{"compound": "Zr6MoCo5", "space_group": "Cmmm", "method": "r²SCAN with spin–orbit coupling", "spin magnetisation [T]": 0.22}
{"compound": "VMnRuRh", "space_group": "F-43m", "method": "r²SCAN with spin–orbit coupling", "spin magnetisation [T]": 1.05}
{"compound": "tetragonal ScZrFeNi", "space_group": "No. 99", "method": "r²SCAN with spin–orbit coupling", "spin magnetisation [T]": 0.15}
{"compound": "triclinic CuVP2S6", "space_group": "No. 1", "method": "r²SCAN with spin–orbit coupling", "spin magnetisation [T]": 0.12}
{"compound": "rhombohedral chromium(III) selenide", "method": "r²SCAN with spin–orbit coupling", "spin magnetisation [T]": 0.68}
{"compound": "TaCo4Zn", "space_group": "F-43m", "method": "r²SCAN with spin–orbit coupling", "spin magnetisation [T]": 0.83}